Calculations on N5OTi6 (No. 12) with r2SCAN yield a CIELAB lightness L* of 89, an a* value of -1, a CIELAB b* (+ yellow, − blue) of 15 and a chroma C* of 16.
With r2SCAN, we obtain for Al3RuY2 (No. 166) a CIELAB lightness L* of 76, an a* value of 6, a CIELAB b* (+ yellow, − blue) of -1 and a chroma C* of 6.
With r2SCAN, we obtain for BaCaCuGe3 (Fmmm) a CIELAB lightness L* of 72, an a* value of -1, a CIELAB b* (+ yellow, − blue) of -1 and a chroma C* of 1.
Calculations on Pd4Pt3P2 (P-1) with r2SCAN yield a CIELAB lightness L* of 78, an a* value of 1, a CIELAB b* (+ yellow, − blue) of 4 and a chroma C* of 4.
With r2SCAN, we obtain for Zr3TaN2 (Cmcm) a CIELAB lightness L* of 74, an a* value of -3, a CIELAB b* (+ yellow, − blue) of -2 and a chroma C* of 3.
With r2SCAN, we obtain for In2Mg2SrZn2 (No. 166) a CIELAB lightness L* of 83, an a* value of -3, a CIELAB b* (+ yellow, − blue) of -1 and a chroma C* of 3.
Calculations on AlCuPd2 (No. 139) with r2SCAN yield a CIELAB lightness L* of 81, an a* value of 1, a CIELAB b* (+ yellow, − blue) of 5 and a chroma C* of 5.
Calculations on Cd3F12LiRb4 (No. 229) with r2SCAN yield a CIELAB lightness L* of 15, an a* value of 0.00, a CIELAB b* (+ yellow, − blue) of 2 and a chroma C* of 2.
Calculations on Al2Fe3W (No. 123) with r2SCAN yield a CIELAB lightness L* of 76, an a* value of 0.00, a CIELAB b* (+ yellow, − blue) of 4 and a chroma C* of 4.
With r2SCAN, we obtain for Mg5Pt (No. 63) a CIELAB lightness L* of 93, an a* value of 0.00, a CIELAB b* (+ yellow, − blue) of 3 and a chroma C* of 3.
With r2SCAN, we obtain for La3Pd4Zn7 (No. 12) a CIELAB lightness L* of 82, an a* value of -1, a CIELAB b* (+ yellow, − blue) of 9 and a chroma C* of 9.
Calculations on ordered AgGa0.25Al1.75 (No. 164) with r2SCAN yield a CIELAB lightness L* of 91, an a* value of 1, a CIELAB b* (+ yellow, − blue) of 2 and a chroma C* of 3.